Formula, Space group, Theory, Remark, Result
YZr2, #63, r2SCAN, -, cell volume 314.4 Å³; number of atoms in the cell 12
CaYZn4, F-43m, PBEsol, -, cell volume 445.9 Å³; number of atoms in the cell 24
HfTiNiSi2, Pmc21, HSE06, -, cell volume (Z = 2) 146.1 Å³
Sn2Si2CGe3, #38, r2SCAN, -, cell volume (16 atoms) 349.7 Å³
U3Cu3Sb4, I-43d, r2SCAN, -, cell volume 912.0 Å³; number of atoms in the cell 40
Ta2NbC3, P-3m1, PBEsol, -, cell volume 65.80 Å³; number of formula units Z 1
FeAg3, #221, PBEsol, not the ground state, cell volume 62.96 Å³; number of atoms in the cell 4
TlPbSe2, #123, r2SCAN, -, cell volume 114.0 Å³; number of atoms in the cell 4
VRu3, P63/mmc, r2SCAN, -, cell volume (8 atoms) 107.4 Å³
Fe2AuNi4, #44, EAM (force field), -, cell volume 168.2 Å³; number of formula units Z 2; volume per atom 12.01 Å³
bcc Pb, -, r2SCAN, -, cell volume (2 atoms) 61.33 Å³
HfZrTi2As2, Cmcm, HSE06, -, cell volume 415.8 Å³; number of formula units Z 4
ullmannite-type BiIrS, -, r2SCAN, -, cell volume 236.8 Å³; number of atoms in the cell 12
Li5OBr3, #25, PBE, -, cell volume (Z = 1) 162.9 Å³
alpha-B2O3, -, HSE06, -, cell volume 142.9 Å³; number of formula units Z 3
AuCu5, #59, PET-OMat-S (machine-learned potential), -, cell volume 154.7 Å³; number of atoms in the cell 12